Within r2SCAN meta-GGA, orthorhombic HfCu2Au [Pmmn, No. 59] is found to have an EFG Vzz (Hf) of 8.23 ×10²¹ V/m², an asymmetry parameter of the electric field gradient at Hf of 0.61, a magnitude of CQ(Hf) of 670 MHz, a highest nuclear quadrupole resonance frequency of hafnium of 138 MHz, an EFG Vzz (Cu) of 1.60 ×10²¹ V/m² and an asymmetry parameter of the electric field gradient at Cu of 0.43.

Within r2SCAN meta-GGA, orthorhombic UCr6P4 [Pmmn, No. 59] is found to have a normalized first moment of the occupied P 3p projected density of states about EF of -4.65 eV.